Calculated properties

Task: estimate the r²SCAN+rVV10 result for VSeCl (space group C2/m).
Answer: E above hull 0.0 meV per atom, cohesive energy 4.31 eV atom⁻¹ and density 4.26 g/cm3

Task: estimate the r²SCAN result for BaVF7 (space group P21/m).
Answer: E above hull 46 meV per atom, cohesive energy 4.78 eV atom⁻¹ and density 4.36 g/cm3

Task: estimate the r²SCAN result for MgInTiS4 (space group Imma, #74).
Answer: E above hull 55 meV per atom, cohesive energy 4.24 eV atom⁻¹ and density 3.51 g/cm3

Q: What does r²SCAN+U give for ferric selenite (Fe2(SeO3)3) (space group P63/m, #176)?
A: The E above hull is 0.0 meV per atom and the density is 4.06 g/cm3.

Q: What does r²SCAN give for AuO (space group I41/a)?
A: The E above hull is 39 meV per atom, the cohesive energy is 3.21 eV atom⁻¹, the density is 12.39 g/cm3 and the formation energy per atom including spin-orbit coupling is -0.089 eV atom⁻¹.

Task: estimate the r²SCAN+rVV10 result for Fr5Rb3H8 (space group R-3m).
Answer: E above hull 10 meV per atom, density 4.71 g/cm3 and formation energy per atom including spin-orbit coupling -0.239 eV atom⁻¹

Q: What does r²SCAN give for K2MgSiO4 (space group Pca21)?
A: The E above hull is 0.0 meV per atom, the cohesive energy is 5.10 eV atom⁻¹ and the density is 2.78 g/cm3.

Task: estimate the r²SCAN+rVV10 result for Ca3ZnP (space group Pnma).
Answer: E above hull 66 meV per atom, cohesive energy 3.09 eV atom⁻¹ and density 2.61 g/cm3

Q: What does r²SCAN give for Zn3CrN4 (space group Pmn21, #31)?
A: The E above hull is 0.0 meV per atom, the cohesive energy is 3.65 eV atom⁻¹ and the density is 5.60 g/cm3.

Q: What does r²SCAN give for Cs2Rb4Zn2O5 (space group C2/m, #12)?
A: The E above hull is 0.0 meV per atom, the cohesive energy is 3.03 eV atom⁻¹ and the density is 4.55 g/cm3.

Q: What does r²SCAN+rVV10 give for Rb2Na12Te7 (space group P-6)?
A: The E above hull is 2 meV per atom, the cohesive energy is 2.69 eV atom⁻¹, the density is 3.41 g/cm3 and the formation energy per atom including spin-orbit coupling is -1.125 eV atom⁻¹.

Task: estimate the r²SCAN result for Cu3VSe2S2 (space group Cmm2).
Answer: E above hull 0.0 meV per atom, cohesive energy 4.06 eV atom⁻¹ and density 4.68 g/cm3